CaP3Rh4 (space group P4/mmm, No. 123) by r2SCAN (remark: metallic, and in good metals electrons carry most of the heat) → electronic thermal conductivity from the Wiedemann–Franz law at room temperature 35 W/(m K), Pugh's ratio B/G 1.91, longitudinal sound velocity 6.13 km s⁻¹, transverse speed of sound 3.40 km s⁻¹, mean sound velocity vm 3.79 km s⁻¹, Debye temperature θD 458 K, κ_min 1.2 W/(m K)
B4Mn3 (space group Immm, No. 71), temp. 300 K by r2SCAN (remark: metallic, and in good metals electrons carry most of the heat; the lattice part leaves out scattering by electrons, so may be too high) → PBEsol Wiedemann-Franz electronic thermal conductivity κel at room temperature 22 W/(m K), intragranular κ_lat along the a axis (grain size 100 nm) 31 W/(m K), phonon thermal conductivity in the b direction inside one 100 nm grain 23 W/(m K), grain-interior phonon thermal conductivity parallel to c at 100 nm grain size 17 W/(m K)
Hg2K (space group Imma, No. 74) by r2SCAN (remark: metallic, and in good metals electrons carry most of the heat) → electronic thermal conductivity from the Wiedemann–Franz law at room temperature 13 W/(m K), Pugh's ratio B/G 2.70, longitudinal sound velocity 1.77 km s⁻¹, transverse speed of sound 0.88 km s⁻¹, mean sound velocity vm 0.99 km s⁻¹, Debye temperature θD 93 K, κ_min 0.20 W/(m K)
B6MoZr2 (space group P6/mmm, No. 191) by r2SCAN (remark: metallic, and in good metals electrons carry most of the heat) → electronic thermal conductivity from the Wiedemann–Franz law at room temperature 34 W/(m K), Pugh's ratio B/G 1.24, longitudinal sound velocity 9.10 km s⁻¹, transverse speed of sound 5.67 km s⁻¹, mean sound velocity vm 6.25 km s⁻¹, Debye temperature θD 871 K, κ_min 2.5 W/(m K)
BaNb4O6 (space group P4/mmm) by r2SCAN (remark: metallic, and in good metals electrons carry most of the heat) → electronic thermal conductivity from the Wiedemann–Franz law at room temperature 29 W/(m K), Pugh's ratio B/G 1.68, longitudinal sound velocity 7.23 km s⁻¹, transverse speed of sound 4.17 km s⁻¹, mean sound velocity vm 4.63 km s⁻¹, Debye temperature θD 584 K, κ_min 1.6 W/(m K)
AgPrSb2 (space group P4/nmm, No. 129) by r²SCAN+rVV10 (remark: metallic, and in good metals electrons carry most of the heat) → electronic thermal conductivity at room temperature from the Wiedemann–Franz law (r2SCAN) 30 W/(m K), Pugh's ratio B/G 2.02, longitudinal sound velocity 3.86 km s⁻¹, transverse speed of sound 2.11 km s⁻¹, mean sound velocity vm 2.35 km s⁻¹, Debye temperature θD 237 K, κ_min 0.52 W/(m K)
Ga4Rh3Ru (space group P4/mmm, No. 123) by r2SCAN (remark: metallic, and in good metals electrons carry most of the heat) → electronic thermal conductivity from the Wiedemann–Franz law at room temperature 72 W/(m K), Pugh's ratio B/G 2.25, longitudinal sound velocity 5.69 km s⁻¹, transverse speed of sound 3.01 km s⁻¹, mean sound velocity vm 3.36 km s⁻¹, Debye temperature θD 420 K, κ_min 1.1 W/(m K)
Ge2LaRhZn (space group I-4m2, No. 119) by r2SCAN (remark: metallic, and in good metals electrons carry most of the heat) → electronic thermal conductivity from the Wiedemann–Franz law at room temperature 13 W/(m K), Pugh's ratio B/G 2.45, longitudinal sound velocity 4.58 km s⁻¹, transverse speed of sound 2.35 km s⁻¹, mean sound velocity vm 2.64 km s⁻¹, Debye temperature θD 294 K, κ_min 0.73 W/(m K)